First-principles data

1. Nb2MoSi6 [C222]: r2SCAN meta-GGA cell volume (Z = 2) 254.3 Å³
2. Ti6AuSn [Pm-3]: r2SCAN meta-GGA volume of the conventional unit cell 136.9 Å³, number of formula units Z 1, volume per atom 17.11 Å³
3. LiMgPdSb [F-43m]: DFT (PBE) unit cell volume (Z = 4) 282.4 Å³
4. CsScNb2O7 [P4/mmm]: MACE-MPA-0 (machine-learned potential) unit cell volume (11 atoms) 172.3 Å³
5. CaZn2Ge2 [Fmmm]: r2SCAN meta-GGA unit cell volume 383.3 Å³, number of atoms in the cell 20
6. AcRh [Pnma]: r2SCAN meta-GGA cell volume (Z = 4) 207.9 Å³
7. ScPdGa [Cmcm]: r2SCAN meta-GGA conventional cell volume 206.9 Å³, number of formula units Z 4
8. B2 HfPt: DFT (PBE) volume of the conventional unit cell (Z = 1) 37.08 Å³
9. FePbGeTaO6 [F-43m]: DFT (PBE) cell volume 489.3 Å³, number of formula units Z 4, volume per atom 12.23 Å³
10. Co6IrNi [P-6m2]: DFT (PBEsol) volume of the conventional unit cell 87.19 Å³, number of formula units Z 1
11. ScMnSi [P-62m]: r2SCAN meta-GGA unit cell volume (9 atoms) 148.1 Å³
12. MgSc2In [C2/m]: BEEF-vdW unit cell volume 182.0 Å³, number of formula units Z 2
13. GaAlS3 [Cc]: HSE06 hybrid DFT unit cell volume 443.2 Å³, number of formula units Z 4
14. Si2H5Cl2 [P1]: r2SCAN+D4 unit cell volume (18 atoms) 315.9 Å³, volume per atom 17.55 Å³
15. Sc3AsTe2 [C2/c]: r2SCAN meta-GGA volume of the conventional unit cell (24 atoms) 571.7 Å³
16. La6IrGa2 [Amm2]: r2SCAN meta-GGA unit cell volume (18 atoms) 527.9 Å³, volume per atom 29.33 Å³
17. La3Au3BiSbPH3 [R3]: DFT (PBEsol) unit cell volume (hexagonal axes) 703.0 Å³, number of formula units Z 3
18. cubic perovskite BaTiO3: DFT (PBE) unit cell volume 64.93 Å³, number of atoms in the cell 5, volume per atom 12.99 Å³
19. Au4AgSn [C2/m]: DFT (PBEsol) unit-cell volume (12 atoms) 213.8 Å³
20. PbNbO3 [Pm-3m]: MACE-MPA-0 (machine-learned potential) cell volume 69.76 Å³, number of formula units Z 1
21. Nb2Mo2SSe7 [P3m1]: DFT-LDA cell volume V 239.7 Å³, number of atoms in the cell 12
22. PtSn3P2 [P1]: PET-MAD-S 1.6 (machine-learned potential) volume of the conventional unit cell (Z = 2) 276.4 Å³
23. GeSi11 [Pmm2]: PET-OMAD-S (machine-learned potential) conventional cell volume 242.7 Å³, number of formula units Z 1
24. KBe4As2P [C2/m]: SevenNet-0 (machine-learned potential) volume of the conventional unit cell 269.9 Å³, number of atoms in the cell 16
25. TbBS3 [Pna2_1]: r2SCAN meta-GGA cell volume V 385.8 Å³, number of formula units Z 4, volume per atom 19.29 Å³
26. zinc-blende GaSb: r2SCAN meta-GGA cell volume V 230.8 Å³, number of atoms in the cell 8
27. Ag2InAlO4 [P3]: r2SCAN meta-GGA volume of the conventional unit cell 1031 Å³, number of formula units Z 10
28. SrCaY2O5 [Cmcm]: DFT (PBE) volume of the conventional unit cell (Z = 4) 540.7 Å³
29. MnCoAs [Pnma]: DFT (PBE) unit cell volume (Z = 4) 154.6 Å³
30. NaIr2 [Fd-3m]: optB88-vdW volume of the unit cell (24 atoms) 414.8 Å³
31. PdSnF6 [R-3m]: vdW-DF-C09 volume of the unit cell (hexagonal axes) 308.9 Å³, number of formula units Z 3, volume per atom 12.87 Å³
32. Cd3ZnSTe3 [P3m1]: DFT (PBEsol) unit cell volume 240.7 Å³, number of formula units Z 1, volume per atom 30.09 Å³